DFT results

Ba₄MnP₄ [#137] was studied in hybrid DFT (HSE06), where its calculated gap of one spin equals 1.49 eV.

BaCoCrP₂ [#119] was studied in hybrid DFT (HSE06), where its calculated gap of one spin equals 1.09 eV.